First-principles data

compound & symmetry & case & method & remark & result \\
\hline
Ta2VO6 & P42/mnm & double counting: following, bands: pbesol, kelvin: 600 & PBEsol+DMFT at 600 K & - & magnetic ions' share of the states at the poorer edge of the gap by DMFT, taken as 0 if there is no gap or a wide band sets it 9 % \\
SrMg$_{3}$Sn$_{2}$ & C2/m & - & r2SCAN meta-GGA & - & elastic constant (C46) 5.9 GPa \\
Au$_{2}$Cu & I4/mmm & - & r2SCAN meta-GGA & - & lowest optical phonon at the zone centre (negative if imaginary) 70.53 cm⁻¹; resistivity from phonons at 300 K (in the basal plane) 3.217 μΩ cm; resistivity from phonons at 300 K (along c) 3.653 μΩ cm; electron-phonon coupling constant λ 0.219; electrons' mean free path at 300 K 26.21 nm \\
Bi0.25Sb0.75O2 & C2/c & random alloy & HSE06 hybrid DFT & - & calculated band gap with spin-orbit coupling 2.46 eV \\
Fe2Pd3Pt3 & Pmmm & - & r2SCAN meta-GGA & - & elastic constant (C11) 290 GPa; elastic constant (C12) 177 GPa; elastic constant (C13) 184 GPa; elastic constant (C22) 294 GPa; elastic constant (C23) 179 GPa; elastic constant (C33) 285 GPa \\
CaAlSn$_{2}$ & I4/mmm & - & r2SCAN meta-GGA & - & resistivity times mean free path along worst axis 119 ×10⁻¹⁶ Ω m² \\
Bi$_{4}$Ru$_{2}$O$_{11}$ & P$\bar{1}$ & - & r2SCAN meta-GGA & - & bulk over shear modulus 2.13; longitudinal sound speed 4.51 km/s; transverse sound speed 2.42 km/s; mean sound speed 2.70 km/s; Debye temperature 335 K; minimum lattice thermal conductivity 0.90 W/(m K) \\
CuMnCrS$_{4}$ & Imma & - & r2SCAN meta-GGA & - & vibrational free energy (50 K) 45 meV/atom; vibrational free energy (100 K) 43 meV/atom; vibrational free energy (200 K) 31 meV/atom; vibrational free energy (298 K) 9 meV/atom; vibrational free energy (600 K) -97 meV/atom; vibrational free energy (1000 K) -296 meV/atom \\
Na$_{2}$Ce$_{2}$NpS$_{6}$ & C2/m & - & r²SCAN+rVV10 & - & magnetisation 0.20 T \\
RhSbTe & P2$_{1}$3 & at 300 kelvin & r2SCAN meta-GGA & - & cubic forces at classical thermal displacements percent of harmonic 13; four phonon percent of heat carrying phonons scattering 6; tunnelling percent of conductivity 1 \\
Sr2Ag4Ga3Ge & P-4m2 & - & r2SCAN meta-GGA & - & nearest neighbours (Ag–Ga) 2.59 Å; nearest neighbours (Ag–Ge) 2.67 Å; nearest neighbours (Sr–Ag) 3.43 Å \\
CaCo3V4O12 & P1 & - & r²SCAN+U shifted to the HSE06 gap & - & refractive index at 589 nm (at 24° from b) 2.81; refractive index at 589 nm (at 64° from a) 2.90; refractive index at 589 nm (at 27° from a) 3.08 \\
Sc4RuIn & C2/c & - & r2SCAN meta-GGA & - & electrons per atom (filled shells, Sc 3d) 1.7; band centre from the Fermi level (filled shells, Sc 3d) -1.54 eV; electrons per atom (filled shells, Ru 4d) 7.5; band centre from the Fermi level (filled shells, Ru 4d) -2.54 eV; electrons per atom (filled shells, In 5s) 1.3; band centre from the Fermi level (filled shells, In 5s) -5.78 eV \\
Ca$_{5}$SeS$_{4}$ & C2/m & nitrogen-on-selenium substitution (N$_{Se}$), under the most favorable growth conditions for the defect & r²SCAN with HSE06 band edges & - & formation energy with Fermi level at valence band top (charge +1) 1.39 eV; formation energy with Fermi level at valence band top (charge 0) 1.75 eV; formation energy with Fermi level at valence band top (charge -1) 2.97 eV \\
YIrPdGe$_{2}$ & I$\bar{4}$m2 & - & r2SCAN meta-GGA & - & reflectance (450 nm) 43 %; reflectance (550 nm) 51 %; reflectance (633 nm) 49 %; reflectance (650 nm) 50 % \\
Ag$_{2}$InGaO$_{4}$ & P$\bar{3}$m1 & magnesium-on-gallium substitution (Mg$_{Ga}$), chemical potentials set by the host's decomposition products & r²SCAN with HSE06 band edges & - & formation energy with Fermi level at valence band top (charge 0) 0.92 eV; formation energy with Fermi level at valence band top (charge -1) 1.09 eV \\
Sc$_{4}$Pd$_{2}$CuAl & R$\bar{3}$m & - & r2SCAN meta-GGA & - & mean Bader charge (Sc) 1.52 e; mean Bader charge (Pd) -1.93 e; mean Bader charge (Cu) -1.38 e; mean Bader charge (Al) -0.83 e \\
Y$_{2}$NiFeO$_{6}$ & P2$_{1}$/c & - & r²SCAN+U & - & field gradient Vzz (Fe) 2.27 ×10²¹ V/m²; field gradient's asymmetry (Fe) 0.45 \\
Co3NiCu2 & P-6m2 & (11-20) surface, 7.4 Å film & r2SCAN meta-GGA & - & work function 4.43 eV \\
C15 ZrFe2 & Fd-3m & - & r2SCAN meta-GGA & - & calculated band gap 0.00 eV \\
Ti$_{2}$Nb$_{3}$C$_{5}$ & Immm & - & r2SCAN meta-GGA & - & energy of formation -0.81 eV/atom \\
Ba2Au3Sb & Fmmm & - & r2SCAN meta-GGA & - & nearest neighbours (Au–Au) 2.78 Å; nearest neighbours (Au–Sb) 2.78 Å; nearest neighbours (Ba–Au) 3.49 Å \\
Hf$_{9}$In$_{2}$Ga & P4/mmm & - & r2SCAN meta-GGA & - & resistivity times mean free path along worst axis 17.8 ×10⁻¹⁶ Ω m² \\
CsNaTlPO$_{4}$ & I$\bar{4}$ & - & HSE06+BSE & - & binding energy of the lowest direct exciton 1.093 eV; energy of the lowest bright exciton 3.773 eV; refractive index at 589 nm with excitons 1.953 \\
ZnAl$_{14}$Si & Amm2 & - & r2SCAN meta-GGA & - & permittivity at 633 nm (ε1) -61; permittivity at 633 nm (ε2) 25 \\
Ag7Te2S2 & C2/m & - & r2SCAN meta-GGA & - & absorption of a small sphere in water (400 to 700 nm) 9.1 μm²/μm³; absorption of a small sphere in water (700 to 1350 nm) 8.5 μm²/μm³ \\
TaMo$_{3}$Se$_{7}$Te & P3m1 & external pressure of 1.5 GPa & r²SCAN+D3(BJ) & - & lowest optical phonon at the zone centre (negative if imaginary) 19.02 cm⁻¹ \\
Zr2CuGe & P4/mmm & on the lattice of Ti2CuGe & N12 & doubtful & mean Fermi velocity 3.882 10⁵ m/s \\
C$_{9}$H$_{4}$Cl$_{3}$IO & P$\bar{1}$ & - & r²SCAN+rVV10 & - & calculated band gap 3.55 eV \\
TlZrS2Cl & P21/m & - & PET-OMat-S (machine-learned potential) & - & shear modulus (Hill average) 14.14 GPa; Young's modulus (Hill average) 36.14 GPa; highest zone-centre vibration of the computed cell 317.1 cm⁻¹; Poisson's ratio (Hill average) 0.278; longitudinal speed of sound in a polycrystal 3.111 km/s; transverse speed of sound in a polycrystal 1.725 km/s \\
CrFeAl$_{2}$ & Fm$\bar{3}$m & - & r2SCAN meta-GGA & - & shear modulus 96.0 GPa; Young's modulus 230 GPa; Poisson ratio 0.20; density 5.23 g/cm³; hydrostatic bulk modulus 127 GPa; universal anisotropy index 1.1 \\
RbK2Tl3Cl6 & No. 12 & - & HSE06 hybrid DFT & - & calculated least direct gap 4.60 eV; calculated band gap with spin-orbit coupling 4.42 eV; calculated least direct gap with spin-orbit coupling 4.42 eV \\